Simulation summary

HfSe2Te2Zr [Pm] was studied in r2SCAN+D3(BJ), where its unit cell volume equals 168.9 Å³, its number of formula units Z equals 1 and its volume per atom equals 28.14 Å³.

Pb4SSeTe2 [P2/m] was studied in r2SCAN meta-GGA, where its cell volume V equals 250.5 Å³ and its number of atoms in the cell equals 8.

KHg2ZnF8 [P-1] was studied in r2SCAN meta-GGA, where its unit cell volume (Z = 1) equals 183.8 Å³ and its volume per atom equals 15.32 Å³.

TlInBr3 [R3] was studied in GGA-PBEsol, where its cell volume (hexagonal axes, 30 atoms) equals 1060 Å³.

Within GGA-PBEsol, wurtzite gallium nitride is found to have a unit cell volume (Z = 2) of 45.49 Å³ and a volume per atom of 11.37 Å³.

Within r2SCAN meta-GGA, O8Sn2Ti3 [Pbam] is found to have a cell volume of 940.7 Å³ and a number of atoms in the cell of 52.

Within GGA-PBEsol, Ag10InSn [C2/m] is found to have a unit cell volume (24 atoms) of 420.1 Å³.

Within OFR2, InBiS2 [R-3m] is found to have a volume of the unit cell (hexagonal axes, 12 atoms) of 303.1 Å³.

C7Nb3Ta4 [R3m] was studied in GGA-PBEsol, where its volume of the conventional unit cell (hexagonal axes, Z = 3) equals 461.3 Å³ and its volume per atom equals 10.98 Å³.

chalcopyrite ZnSnAs2 [I-42d] was studied in r2SCAN meta-GGA, where its unit cell volume equals 404.6 Å³ and its number of formula units Z equals 4.

Lu3NiRu2 [P4/mmm] was studied in HSE06 hybrid DFT, where its unit-cell volume (Z = 1) equals 109.6 Å³.

Within r2SCAN meta-GGA, BiRb2Te4Y [P2/m] is found to have a conventional cell volume of 307.7 Å³, a number of formula units Z of 1 and a volume per atom of 38.47 Å³.

Ni4Si [Cmmm] was studied in r2SCAN meta-GGA, where its volume of the unit cell (Z = 4) equals 208.6 Å³ and its volume per atom equals 10.43 Å³.

AlB2-type holmium diboride was studied in r2SCAN meta-GGA, where its volume of the conventional unit cell (3 atoms) equals 35.53 Å³.

HfO3Sn [P21/m] was studied in r2SCAN meta-GGA, where its unit cell volume (10 atoms) equals 143.0 Å³ and its volume per atom equals 14.30 Å³.

GaIn2N7Sc4 [I4mm] was studied in r2SCAN meta-GGA, where its unit cell volume (28 atoms) equals 324.8 Å³.

Within SevenNet-0 (machine-learned potential), CuO2Ti [R3m] (remark: doubtful: it relaxed to a cell whose proportions differ from the given one's by over 8%) is found to have a cell volume V (hexagonal axes) of 125.3 Å³, a number of atoms in the cell of 12 and a volume per atom of 10.44 Å³.

Ni3P4PdZr3 [Pm] was studied in SevenNet-l3i5 (machine-learned potential), where its unit cell volume equals 169.3 Å³ and its number of atoms in the cell equals 11.

beta-magnesium silicide was studied in DFT-LDA, where its unit cell volume (Z = 4) equals 249.6 Å³ and its volume per atom equals 20.80 Å³.

tin selenohypodiphosphate [P21/c] was studied in r2SCAN+rVV10, where its volume of the unit cell (20 atoms) equals 517.0 Å³.

CGe2Pb [P-6m2] was studied in PET-OMAD-S (machine-learned potential), where its cell volume equals 165.1 Å³ and its number of formula units Z equals 2.

AlTaTiW [F-43m] was studied in r2SCAN+SOC, where its volume of the conventional unit cell equals 261.6 Å³ and its number of formula units Z equals 4.

Fe4Ga2SnGe [I4/mmm] was studied in GGA-PBEsol, where its cell volume equals 394.9 Å³, its number of formula units Z equals 4 and its volume per atom equals 12.34 Å³.

Within mBEEF, KSrMg4 [F-43m] is found to have a cell volume V of 778.6 Å³, a number of formula units Z of 4 and a volume per atom of 32.44 Å³.

Within GGA-PBE, As5Nd2Ni6 [I4/mmm] is found to have a cell volume V (Z = 2) of 419.4 Å³ and a volume per atom of 16.13 Å³.

AgBi2Cl3O2 [P4/nmm] was studied in r2SCAN+rVV10, where its unit-cell volume (16 atoms) equals 308.2 Å³.

Pb5Se3Te2 [C2/m] was studied in GFN1-xTB (tight binding), where its unit cell volume equals 551.2 Å³ and its number of formula units Z equals 2.

Ga2HgS2 [R-3m] was studied in rev-vdW-DF2, where its unit cell volume (hexagonal axes, Z = 3) equals 367.8 Å³ and its volume per atom equals 24.52 Å³.

Within r2SCAN meta-GGA, titanium monosulfide [P-6m2] is found to have a volume of the unit cell of 29.66 Å³ and a number of formula units Z of 1.

Within SevenNet-l3i5 (machine-learned potential), La2AgF8 [C2/m] is found to have a conventional cell volume of 382.6 Å³ and a number of atoms in the cell of 22.

iron oxychloride [P2/c] was studied in BEEF-vdW, where its volume of the unit cell (6 atoms) equals 104.2 Å³.

Within PBE+D3(BJ), O4Sb2Sn [R-3m] is found to have a volume of the unit cell (hexagonal axes, 21 atoms) of 334.7 Å³.